Calculated properties

| Compound | Symmetry | Method | Remark | Result |
|---|---|---|---|---|
| SrLa2YFe | P4/mmm | DFT-r2SCAN | - | unit cell volume (5 atoms) 177.2 Å³ |
| CrMoO6 | P4/mmm | DFT-PBEsol | - | unit cell volume (Z = 1) 101.1 Å³ |
| Bi2BrCl7 | P1 | r2SCAN+rVV10 | - | unit cell volume (10 atoms) 289.7 Å³ |
| Ga4AuPt3 | P4/mmm | DFT-PBEsol | - | unit cell volume (Z = 1) 121.5 Å³ |
| CdTlClF2 | P4mm | r2SCAN+rVV10 | - | unit cell volume (5 atoms) 103.4 Å³; volume per atom 20.68 Å³ |
| Ti2ScN3 | P-3m1 | DFT-HSE06 | - | unit cell volume 59.25 Å³; number of formula units Z 1 |
| NbS | I41md | GFN1-xTB (tight binding) | doubtful: it relaxed to a cell whose proportions differ from the given one's by over 8% | unit cell volume 131.8 Å³; number of formula units Z 4; volume per atom 16.48 Å³ |
| Ta4HfC5 | C2/m | DFT-PBEsol | - | unit cell volume (Z = 2) 223.2 Å³ |